DFT results

Formula; Space group; Method; Result
SnAu₂Ag₂Sb; #99; r²SCAN+rVV10; "unit cell volume 120.9 Å³; number of atoms in the cell 6; volume per atom 20.16 Å³"
alpha-cesium chloride; -; RPBE; "cell volume (2 atoms) 84.30 Å³; volume per atom 42.15 Å³"
ordered YHf₀.₅Zr₀.₅Sb; #71; WC; "unit cell volume 293.5 Å³; number of atoms in the cell 12; volume per atom 24.46 Å³"
ScKRb₂F₆; #146; r2SCAN; "volume of the unit cell (hexagonal axes) 570.0 Å³; number of formula units Z 3"
bismuth monoselenide; #139; rev-vdW-DF2; cell volume V (8 atoms) 242.7 Å³
pyrite-type platinum diantimonide; #205; PBE+D3; unit cell volume (Z = 4) 271.3 Å³
Pt₅Ta₄; #139; PET-OMat-S (machine-learned potential); unit cell volume (18 atoms) 297.7 Å³
Mo₄TiCdCs₂O₁₆; #2; r2SCAN; "unit cell volume (24 atoms) 468.2 Å³; volume per atom 19.51 Å³"
WVC₂; #187; PBE; "unit cell volume 45.95 Å³; number of atoms in the cell 4"
Mo₂MnO₇; #176; r²SCAN+U; "unit-cell volume (Z = 2) 392.2 Å³; volume per atom 19.61 Å³"
Ga₂Mn₆N; #123; r2SCAN; cell volume V (Z = 1) 122.6 Å³
MgCu4In; F-43m; rVV10; "unit-cell volume 360.8 Å³; number of atoms in the cell 24"
MoZrSe₄; #187; rev-vdW-DF2; "unit cell volume 136.5 Å³; number of atoms in the cell 6"
ordered RuGe₀.₂₅Si₀.₇₅; #146; LDA; "unit cell volume (hexagonal axes, 24 atoms) 311.9 Å³; volume per atom 13.00 Å³"
AlY₂N₃; #164; PBEsol; cell volume (6 atoms) 73.76 Å³
Pt₄SrBa₂Sb₃; #115; r²SCAN+rVV10; "volume of the unit cell 251.0 Å³; number of formula units Z 1"
In₃BNP₃; #8; PBEsol; "volume of the conventional unit cell 306.5 Å³; number of atoms in the cell 16; volume per atom 19.16 Å³"
WSiC2; P-4m2; SCAN; "unit cell volume 46.81 Å³; number of formula units Z 1"
AgRb₃Br₄; #221; PET-OMAD-S (machine-learned potential); "cell volume V 282.8 Å³; number of formula units Z 1"
Rh₂DySr; #225; PBE; volume of the unit cell (16 atoms) 343.4 Å³
AuAgSrGe; #25; r2SCAN; "volume of the conventional unit cell 1851 Å³; number of formula units Z 20"
SiP; P-3m1; BEEF-vdW; "volume of the unit cell 88.13 Å³; number of atoms in the cell 4; volume per atom 22.03 Å³"
rutile titanium dioxide; #136; PBEsol; cell volume V (Z = 2) 61.98 Å³
Sn₂Pb₂HgTe₅; #160; vdW-DF-C09; "conventional cell volume (hexagonal axes) 959.3 Å³; number of formula units Z 3"